Computed values

DFT-r2SCAN gives Na2SrMgP2O8 (C2/c, no. 15) an elastic constant (C46) of 1.0 GPa.
r2SCAN+U gives Fe3Ba2O8 (P-1, no. 2) an elastic constant (C11) of 169 GPa, an elastic constant (C12) of 89.3 GPa, an elastic constant (C13) of 56.6 GPa, an elastic constant (C22) of 147 GPa, an elastic constant (C23) of 59.8 GPa and an elastic constant (C33) of 129 GPa.
DFT-r2SCAN gives GaPdPr (Pnma, no. 62) an elastic constant (C44) of 34.9 GPa, an elastic constant (C55) of 15.4 GPa and an elastic constant (C66) of 18.5 GPa.
DFT-r2SCAN gives La2CoRu (P21/m) an elastic constant (C11) of 53.1 GPa, an elastic constant (C12) of 32.9 GPa, an elastic constant (C13) of 35.5 GPa, an elastic constant (C22) of 87.5 GPa, an elastic constant (C23) of 32.9 GPa and an elastic constant (C33) of 78.1 GPa.
r2SCAN+rVV10 predicts that C4H12F6N10Si (P-1) has an elastic constant (C24) of 9.5 GPa, an elastic constant (C25) of -5.6 GPa, an elastic constant (C26) of -2.6 GPa, an elastic constant (C34) of 16.3 GPa, an elastic constant (C35) of -7.4 GPa and an elastic constant (C36) of -4.9 GPa.
DFT-r2SCAN predicts that Y4P3Se (I4/mmm, no. 139) has an elastic constant (C11) of 214 GPa, an elastic constant (C12) of 28.6 GPa, an elastic constant (C13) of 28.6 GPa, an elastic constant (C33) of 213 GPa, an elastic constant (C44) of 49.3 GPa and an elastic constant (C66) of 49.5 GPa.
DFT-r2SCAN predicts that Al3Au2Y2 (C2/m, no. 12) has an elastic constant (C44) of 72.8 GPa, an elastic constant (C55) of 46.8 GPa, an elastic constant (C66) of 63.9 GPa, an elastic constant (C15) of 1.1 GPa, an elastic constant (C25) of -4.6 GPa and an elastic constant (C35) of 2.5 GPa.
r2SCAN+U predicts that MoMgF6 (R-3, no. 148) has an elastic constant (C15) of 4.8 GPa.
DFT-r2SCAN predicts that CaRuZn3 (Cmcm) (remark: elastically unstable) has an elastic constant (C11) of 110 GPa, an elastic constant (C12) of 69.0 GPa, an elastic constant (C13) of 50.3 GPa, an elastic constant (C22) of 169 GPa, an elastic constant (C23) of 69.2 GPa and an elastic constant (C33) of 112 GPa.
r2SCAN+U gives MoIn2SbO8 (Cmmm, no. 65) an elastic constant (C44) of 66.9 GPa, an elastic constant (C55) of 121 GPa and an elastic constant (C66) of 33.8 GPa.
DFT-r2SCAN predicts that RaGe6N8 (Imm2, no. 44) has an elastic constant (C44) of 56.3 GPa, an elastic constant (C55) of 105 GPa and an elastic constant (C66) of 66.0 GPa.
r2SCAN+rVV10 gives C2H6N4O4PRb (Fdd2, no. 43) an elastic constant (C44) of 11.8 GPa, an elastic constant (C55) of 13.5 GPa and an elastic constant (C66) of 24.7 GPa.
r2SCAN+U predicts that ZnCr3S6O24 (R3, no. 146) has an elastic constant (C15) of 0.0 GPa.
DFT-r2SCAN predicts that LaAu2In4 (Pnma) has an elastic constant (C44) of 39.9 GPa, an elastic constant (C55) of 32.1 GPa and an elastic constant (C66) of 34.3 GPa.
DFT-r2SCAN gives CaZrGeO5 (P-1) an elastic constant (C45) of 9.7 GPa, an elastic constant (C46) of 5.8 GPa and an elastic constant (C56) of 10.8 GPa.
r2SCAN+rVV10 gives Cu(NO3)2·6H2O (P-1, no. 2) an elastic constant (C24) of -0.1 GPa, an elastic constant (C25) of 1.2 GPa, an elastic constant (C26) of 5.9 GPa, an elastic constant (C34) of -1.2 GPa, an elastic constant (C35) of 0.4 GPa and an elastic constant (C36) of 1.4 GPa.